DFT results

Crystal & Space group & Case & Theory & Remark & Result \\
\hline
GdV & P4/nmm & - & r²SCAN & - & net moment 3.82 μB per atom \\
InPt$_5$ & C2/m, #12 & - & r²SCAN & - & states at the Fermi level per eV per atom of its element (Pt 5d) 1.06; states at the Fermi level per eV per atom of its element (In 5s) 0.051; states at the Fermi level per eV per atom of its element (In 5p) 0.13 \\
Au$_2$BaS$_3$SeSn & P1, #1 & - & HSE06 with spin–orbit coupling & - & undoped Seebeck coefficient with scattering by density of states (900 K) -194 μV/K \\
C$_{13}$H$_{13}$Cl$_4$N$_2$OSb & P$\bar{1}$, #2 & - & r²SCAN+rVV10 & - & electrons per atom (filled shells, Cl 3p) 5.5; band centre from the valence band top (filled shells, Cl 3p) -1.97 eV \\
NiAg4Sn & C2/m & - & MACE-MPA-0 (machine-learned potential) & doubtful: it relaxed to a cell whose proportions differ from the given one's by over 8% & lowest optical phonon at the zone centre (negative if imaginary) 52.33 cm⁻¹ \\
BiI3 on phosphorene & - & - & r²SCAN+rVV10 with HSE06 band edges & this method failed a lab check: barrier for holes & hole barrier from the lower sheet into the upper 1.40 eV \\
Al$_4$IrNi$_8$PtTi$_2$ & Cmm2, #35 & - & r²SCAN & - & volume 12.4 Å³ per atom \\
SiSr$_4$Zn$_3$ & Pmm2, #25 & aluminum at the zinc position (AlZn) (site 1 of 3), 1 in every 12 substituted & r²SCAN & - & substitution energy 0.03 eV \\
Rh3Bi2Te2 & C2/m & - & r²SCAN+rVV10 & - & computed layer band gap 0.00 eV \\
BiO$_3$Sc & Cc, #9 & (001) in-plane biaxial strain of +3%, no out-of-plane cell relaxation & r²SCAN & - & lowest optical phonon at the zone centre (negative if imaginary) 52.97 cm⁻¹ \\
Fm-3m Co2FeAl(100) on Fm-3m LiF(100) & - & - & r²SCAN+rVV10 with HSE06 band edges & this method failed a lab check: a barrier's change between two metals on one substrate & electron barrier 4.89 eV; hole barrier 6.95 eV \\
AgAs$_2$ & P2$_1$/c, #14 & temperature: 600, carriers: electrons, doping: 19 & AMSET, without screening, in r²SCAN with spin-orbit coupling & - & Seebeck coefficient with 10¹⁹ electrons per cm³ at 600 K by AMSET -369 μV/K \\
Bi$_2$InTi$_5$ & C2/c, #15 & neutral indium antisite on the bismuth site (InBi), 32-atom supercell, elemental reference states & SevenNet-0 (machine-learned potential) & - & defect formation energy 0.12 eV \\
stannite Ag2ZnSiSe4 & I-42m & -1.5% biaxial strain in the (001) plane, other dimensions held & rev-vdW-DF2 & - & computed smallest direct gap 0.452 eV \\
Bi$_8$Rh$_5$(101) surface & C2/m, #12 & - & r²SCAN+rVV10 & - & work function 4.26 eV \\
Pd (111)/BaAl$_2$O$_4$ (0001) interface & - & - & r²SCAN+rVV10 & this method failed a lab check: work of separation & work of separation 1.39 J/m² \\
O$_6$Sb$_2$U & C2/m, #12 & valence-band holes & HSE06 with spin–orbit coupling & - & Seebeck coefficient at 600 K (doping 1e+18 per cm³) 576 μV/K; Seebeck coefficient at 600 K (doping 1e+19 per cm³) 379 μV/K; Seebeck coefficient at 600 K (doping 1e+20 per cm³) 192 μV/K; Seebeck coefficient at 600 K (doping 1e+21 per cm³) 60 μV/K \\
Ba$_4$Pt(100) surface & P2/m, #10 & - & RPBE & - & adsorption energy of H by RPBE -0.467 eV; adsorption energy of CO by RPBE -0.61 eV; adsorption energy of H less that of CO by RPBE 0.15 eV \\
hexagonal In2GaAlO6 & P-6m2 & at 5 GPa & PBEsol & - & lowest optical phonon at the zone centre (negative if imaginary) 88.60 cm⁻¹; mean lattice thermal conductivity at 300 K 27.16 W/(m K); lattice thermal conductivity across the c axis at 300 K 28.68 W/(m K); lattice thermal conductivity along the c axis at 300 K 24.13 W/(m K); mean lattice thermal conductivity at 300 K with a single isotope of each element 27.27 W/(m K) \\
CaRb$_2$Te$_4$Th & P2/m, #10 & - & r²SCAN+rVV10 & - & electron mass (along b) 0.43 m_e; electron mass (along [101]) 0.68 m_e; electron mass (at 5° from [10−1]) 5.5 m_e \\
F$_6$Mn$_2$Sn & C2/m, #12 & - & r²SCAN+U & - & largest spin moment within a sphere 4.21 μB \\
LiTl2SbSe4 & I-4 & - & r²SCAN+rVV10 & - & hole mass (in the ab plane) 0.69 m_e; hole mass (along c) 1.1 m_e \\
MgO$_6$PtSr$_3$(01$\bar{1}$2) surface & R$\bar{3}$c, #167 & O termination above SrMg, from the bulk band edges & r²SCAN & - & surface ionization energy 4.35 eV \\
CoNiPdPt(100) surface & I$\bar{4}$m2, #119 & slab thickness = 3.8 Å & BLYP & - & density of states within about 0.2 eV of the Fermi level 1.549 states/eV per atom; spin polarisation near the Fermi level -72.86 %; largest spin moment on one atom 1.975 μB \\
Mg$_2$P$_2$Pd$_3$ & C2/m, #12 & - & r²SCAN & - & states at the Fermi level 0.35 per eV per atom \\
Cd$_3$HgSe$_4$ & Pmm2, #25 & - & r²SCAN & - & computed smallest direct gap 0.543 eV \\
Ta8Nb5 & P-1 & - & r²SCAN & - & density of states within about 0.4 eV of the Fermi level 1.265 states/eV per atom \\
Hf$_2$S$_6$Ti & C2/m, #12 & temperature: 300 K & r²SCAN+rVV10 & - & frequency below which heat is carried in 100 nm grains (50%) 47 cm-1; frequency below which heat is carried in 100 nm grains (90%) 136 cm-1 \\
K$_4$NbO$_{12}$Ta$_3$ & Im$\bar{3}$m, #229 & - & SevenNet-0 (machine-learned potential) & - & shear modulus (Hill average) 109.2 GPa; Young's modulus (Hill average) 272.1 GPa; elastic constant C11 389.2 GPa; elastic constant C12 73.11 GPa; elastic constant C44 84.92 GPa; Poisson's ratio (Hill average) 0.246 \\
Mn$_2$Sn$_2$Sr & I4/mmm, #139 & - & PBEsol & - & lowest optical phonon at the zone centre (negative if imaginary) 21.36 cm⁻¹ \\
F$_7$NbSr & P2$_1$/m, #11 & - & r²SCAN with spin–orbit coupling & - & valence spin splitting 0.00 meV; valence spin splitting coefficient α 0.00 eV Å; conduction spin splitting 0.00 meV; conduction spin splitting coefficient α 0.00 eV Å \\
amorphous In–O (40 at.% In and 60 at.% O) & - & chlorine at the oxygen position (ClO), site average at E$_F$ = E$_v$, μ values from the Cl$_2$ and O$_2$ molecules & r²SCAN & the same calculation in HSE06 failed its lab check; a learned potential made the glass & formation energy (charge +1) 0.43 eV \\